Simulation summary

LiAg$_4$F$_7$ (space group P1, no. 1) by r2SCAN shifted to the HSE06 gap => theoretical absorption onset relative to the band gap 0.01 eV, direct absorption onset at α = 10 μm⁻¹ 1.82 eV, α$_{dir}$(589 nm) 34 per μm, η$_{max}$ of an ideal 0.5 μm thick solar cell (direct transitions only) 27.8 %
BiAlSe (space group P2$_1$/m, no. 11), calculated at 300 K by r2SCAN+rVV10 => frequency at 50% cumulative lattice thermal conductivity 30 cm-1, frequency at 90% cumulative lattice thermal conductivity 145 cm-1
As$_2$TeSe$_6$ (space group C2/m, no. 12) by r2SCAN+rVV10 => mean force-constant self-term for As 97 N/m, mean force-constant self-term for Te 125 N/m, mean force-constant self-term for Se 77 N/m
MgZn3Se2Te2 (space group P3m1), -3.6% biaxial strain in the (0001) plane by r2SCAN+D3(BJ) => strain energy per atom 23.54 meV per atom, average in-plane stress (tensile positive) -4.204 GPa
L12 ThRh$_3$(110) deposited on half-Heusler NdPdBi(110) by r2SCAN+rVV10 => shortest nearest-neighbor distance across the interface 2.67 Å, interfacial dipole 0.670 eV
InNb$_2$F$_{11}$ (space group Ibam, no. 72) by DFT (r2SCAN) => absolute value of eQV_zz/h at the niobium nucleus 135 MHz, frequency of the uppermost Nb NQR line 21.6 MHz
Ni$_5$Pd (space group P4/mmm, no. 123), in the ferromagnetic phase by RPA@PBEsol (remark: doubtful: it includes the strain energy of another functional's geometry) => ΔH$_f$ 0.0 eV per atom
Ag2PSe3 (space group P212121) by DFT (r2SCAN) => stiffness coefficient c$_{11}$ 72.1 GPa, stiffness coefficient c$_{12}$ 26.9 GPa, stiffness coefficient c$_{13}$ 21.0 GPa, stiffness coefficient c$_{22}$ 57.5 GPa, stiffness coefficient c$_{23}$ 23.6 GPa, stiffness coefficient c$_{33}$ 40.4 GPa
YAgGe (space group F-43m) by DFT (r2SCAN) (remark: may be too low, without LO-TO splitting) => ω$_{max}$ 195 cm-1
LaMg6Ag (space group R-3m) by DFT (r2SCAN) => unscreened intraband plasma energy 3.93 eV, minimum Drude plasma frequency over polarization directions 3.69 eV, ħω of the lowest plasmon 10.70 eV, plasmonic quality factor −ε$_1$/ε$_2$ at 633 nm 0.76, α$_s$ (opaque sample) 30 %, light transmittance τ$_v$ of a 10 nm layer 20 %
LiLaEuS$_3$ (space group C2/m, no. 12) by DFT (r2SCAN) => atomic volume 24 Å^3/atom
V$_{12}$Rh$_3$Si (space group Pmmm, no. 47) by DFT (r2SCAN) => V 3d projected DOS at the Fermi level (states/eV per V atom) 0.78, Rh 4d projected DOS at the Fermi level (states/eV per Rh atom) 0.26, Si 3p projected DOS at the Fermi level (states/eV per Si atom) 0.11
HfTiO$_4$ (space group P2/c, no. 13), Hf vacancy defect (VHf), in the growth limit that most favours this defect by r2SCAN with HSE06 band edges => formation energy in the -3 charge state with the Fermi level at the valence band maximum 11.71 eV, formation energy in the -4 charge state with the Fermi level at the valence band maximum 13.05 eV
Pd$_4$AgZn$_{15}$ (space group P4/mmm, no. 123) by DFT (r2SCAN) => ε′(633 nm) -12, imaginary permittivity ε″ at 633 nm 13
CaMn2(P2O7)2 (space group P1) by r2SCAN+U => stiffness coefficient c$_{45}$ 3.9 GPa, stiffness coefficient c$_{46}$ -2.7 GPa, stiffness coefficient c$_{56}$ -3.7 GPa
In3AlSb4 (space group P-43m) by r2SCAN+rVV10 => phonon contribution to the Helmholtz free energy (T = 50 K) 24 meV per atom, phonon contribution to the Helmholtz free energy (T = 100 K) 18 meV per atom, phonon contribution to the Helmholtz free energy (T = 200 K) -8 meV per atom, phonon contribution to the Helmholtz free energy (T = 298 K) -45 meV per atom, phonon contribution to the Helmholtz free energy (T = 600 K) -203 meV per atom, phonon contribution to the Helmholtz free energy (T = 1000 K) -471 meV per atom
HfCo$_4$Zn$_8$ (space group I4/mmm, no. 139) by r2SCAN with spin–orbit coupling => total spin magnetisation (μ₀M_spin) 0.38 T
BiGaO$_2$S (space group P4mm, no. 99) by MACE-MPA-0 (machine-learned potential) => lowest zone-centre optic mode frequency (negative when imaginary) 98.42 cm-1
ZrTiGa$_2$ (space group Pmmm, no. 47) by DFT (r2SCAN) => intensity reflection coefficient at 450 nm 48 %, intensity reflection coefficient at 550 nm 49 %, intensity reflection coefficient at 633 nm 53 %, intensity reflection coefficient at 650 nm 53 %
Ti2SSe3 (space group Pm) by DFT-LDA => DOS near E$_F$ (about ±0.2 eV) 0.281 states/eV per atom
C$_{15}$H$_9$NO$_4$ (space group P$\bar{1}$, no. 2) by r2SCAN+rVV10 => electron effective mass along a direction 12° from [1$\bar{1}$1] 0.85 m_0, electron effective mass along a direction 22° from [100] 4.6 m_0, m$_e$* at 20° from the (010) plane normal 21 m_0
amorphous Sb36Te39Se25 by r2SCAN+rVV10 (remark: a learned potential made the glass) => ε$_∞$ 17.0, static relative permittivity 53.0
K$_2$Tl$_2$CdF$_6$ (space group C2/m, no. 12) by r2SCAN shifted to the HSE06 gap => n(0) 1.65, clamped-ion dielectric permittivity ε(∞) 2.74, refractive index at 589 nm 1.69, birefringence Δn at long wavelengths 0.022, Δn at 589 nm 0.029, Abbe value 28
trigonal Sb$_2$Te(0001) deposited on cubic ZnTe(111)B by r2SCAN+rVV10 (remark: this method failed a lab check: work of separation) => ideal work of separation 0.255 J m⁻²